DFT results

r2SCAN predicts that orthorhombic BaMnO2 (space group No. 74) has a maximum atomic magnetic moment μ_max of 3.33 μ_B, a μ_0M_s of 0.00 T and an energy gain of the FM state over the most stable alternative spin configuration of -256 meV per magnetic atom.
SevenNet-0 (machine-learned potential) predicts that hexagonal Zr3O (space group No. 182) has a Hill-averaged shear modulus G_H of 30.57 GPa, a VRH-averaged elastic modulus E of 83.37 GPa, an elastic stiffness c11 of 133.1 GPa, an elastic stiffness c12 of 82.18 GPa, an elastic stiffness c13 of 82.86 GPa and an elastic stiffness c33 of 159.0 GPa.
r2SCAN+rVV10 gives P-1 Fe3Al2Si3(001) on R-3m KSmS2(0001) a W_sep of 0.56 J/m^2, a smallest cross-interface atomic separation of 2.27 Å and a dipole potential step across the interface of 4.47 eV.
r2SCAN gives a Zn atom occupying an Al lattice site (ZnAl) (site 1 of 3) in orthorhombic PtCuAl6 (space group No. 47) (site fraction 1/24) a density of states N(E) averaged over approximately E_F ± 0.4 eV of 0.352 states/eV per atom.
HSE06 gives pyrochroite manganous hydroxide a maximum absolute site-projected moment within Mn spheres of 4.30 μ_B. In the lab, Mn(OH)2 (P-3m1) shows an ordered moment of 4.9 μB (trigonal, for Mn, 4.2 K).
rev-vdW-DF2 gives cubic RbVN2 (space group No. 227) a bulk modulus of 107 GPa.
r2SCAN gives tetragonal Mn3Pt12In (space group No. 123) a Bader partial charge averaged over Mn sites of 1.13 e, a Bader partial charge averaged over Pt sites of -0.38 e and a Bader partial charge averaged over In sites of 1.14 e.
r2SCAN gives orthorhombic Ti3InO (space group No. 63) a ΔH_f of -1.27 eV atom⁻¹.
HISS predicts that orthorhombic Ga4CO4 (space group No. 36) has a calculated band gap E_g of 4.99 eV.
r2SCAN predicts that monoclinic Na2U2ZrS6 (space group No. 12) has a Bader partial charge averaged over Na sites of 0.87 e, a Bader partial charge averaged over U sites of 1.96 e, a Bader partial charge averaged over Zr sites of 2.09 e and a Bader partial charge averaged over S sites of -1.29 e.
r2SCAN gives GdCo3Ga2 (space group P6/mmm) a cell volume per atom of 14.9 Å³/atom.
HSE06 predicts that orthorhombic PbCdUO6 (space group No. 65) has a calculated band gap E_g of 1.37 eV.
r2SCAN+rVV10 with HSE06 band edges gives HfO2(110) (Fm-3m) with a Cu3TaTe4(110) (P-43m) overlayer a ΔE_v (Cu3TaTe4 relative to HfO2) of 2.77 eV and a ΔE_c (Cu3TaTe4 relative to HfO2) of -1.03 eV.
HSE06 predicts that orthorhombic SrScAgS3 (space group No. 63) has a lowest q = 0 optical phonon frequency ν_opt (minus sign if imaginary) of 44.53 1/cm.
HSE06 predicts that orthorhombic Ca2AlPN4 (space group No. 59) has a calculated minimum direct band gap of 2.58 eV, a ρ of 3.31 g/cm3 and an energy relative to competing phases of 166 meV per atom.
r2SCAN gives hexagonal Mg3NiAl3Si2 (space group No. 189) a shear modulus of 53.8 GPa, a Young's modulus of 134 GPa, a Poisson's coefficient ν of 0.25, a ρ of 3.02 g/cm3, a bulk modulus B of 87.9 GPa and a universal anisotropy index A^U of 0.08.
BEEF-vdW predicts that CrNiMo2B2 (space group Pnc2) has a density of states N(E) averaged over approximately E_F ± 0.4 eV of 0.712 states/eV per atom.
LDA gives a N atom occupying a C lattice site (N_{C}) (next to 3 Hf and 3 Ta) in rhombohedral V2HfTa2C5 (space group No. 160) (site fraction 1/20) a density of states N(E) averaged over approximately E_F ± 0.4 eV of 0.403 states/eV per atom.
HSE06 + spin-orbit coupling predicts that CB electrons in monoclinic InGa2N3 (space group No. 9) has a maximum power factor divided by relaxation time at 300 K of 1.6 ×10¹⁰ W/(m K² s), a maximum power factor divided by relaxation time at 600 K of 4.3 ×10¹⁰ W/(m K² s) and a maximum power factor divided by relaxation time at 900 K of 7.7 ×10¹⁰ W/(m K² s).
r2SCAN gives La3ScAu2 (space group Ibam) a cell volume per atom of 29.7 Å³/atom.
r2SCAN predicts that trigonal Fr3AmSb2O6 (space group No. 164) has a ΔH_f of -1.94 eV atom⁻¹.
r2SCAN+U gives monoclinic Eu2VO4 (space group No. 12) a principal EFG component V_zz at the V site of -1.01 ×10²¹ V/m², an asymmetry parameter of the electric field gradient at V of 0.84, a magnitude of the V quadrupole coupling constant of 1.27 MHz and a highest nuclear quadrupole resonance frequency of vanadium of 0.252 MHz.
r2SCAN+rVV10 predicts that orthorhombic Y4Bi3Se (space group No. 65) (remark: metallic, and in good metals electrons carry most of the heat) has a ratio of bulk to shear moduli (K/G) of 1.61, a v_l of 3.97 km/s, a transverse sound velocity of 2.31 km/s, an average acoustic velocity of 2.56 km/s, a Debye temp. of 248 K and a κ_ph,min of 0.50 W/(m K).
r2SCAN gives NASICON-type NTP a clamped-ion dielectric permittivity ε(∞) of 3.52, an ε_0 − ε_∞ of 10.1, an index of refraction of 1.88, a linear birefringence of 0.015, a normal-incidence reflectivity from ε_∞ of 0.093 and an electronic contribution to the polarizability of 24.9 Å³ per formula unit.
HSE03+SOC gives monoclinic ordered Ge1.5Si1.5C (space group No. 8) a calculated band gap E_g of 0.00 eV.
r2SCAN predicts that Cu3Ag (space group P21/m) has a small-sphere absorption in water over the 400–700 nm range of 31 μm²/μm³ and a small-sphere absorption in water over the 700–1350 nm range of 0.81 μm²/μm³.
HSE06 gives Sn substituting for Mg in SrMgAu2Ga2 (space group P-3m1) (1 in 9) (remark: doubtful) an energy of substitution of 1.14 eV.
r2SCAN shifted to the HSE06 gap gives triclinic GaPOS3 (space group No. 1) an absorption threshold for vertical transitions at α = 1 μm⁻¹ of 4.32 eV, a calculated absorption onset relative to the band gap of 0.18 eV, an absorption threshold for vertical transitions at α = 10 μm⁻¹ of 4.44 eV, an α_dir(589 nm) of 0.00 per μm and an ideal solar cell efficiency η (thickness L = 0.5 μm, direct absorption) of 0.0 %.
r2SCAN+rVV10 gives the MgF2(110) (P42/mnm)/Ca3SiO(001) (Pnma) interface a W_sep of 0.87 J/m^2, a smallest cross-interface atomic separation of 2.33 Å and a dipole potential step across the interface of 0.99 eV.
r2SCAN gives hexagonal Co3Ir (space group No. 187) a μ_Ir of 0.50 μ_B.
r2SCAN+rVV10 predicts that Sn3WO6 (space group C2/c) has a phonon free energy F_ph(50 K) of 57 meV per atom, a phonon free energy F_ph(100 K) of 53 meV per atom, a phonon free energy F_ph(200 K) of 39 meV per atom, a phonon free energy F_ph(298 K) of 16 meV per atom, a phonon free energy F_ph(600 K) of -91 meV per atom and a phonon free energy F_ph(1000 K) of -290 meV per atom.
r2SCAN gives In2Ga3 (space group R-3m) a ΔH_f of 0.08 eV atom⁻¹.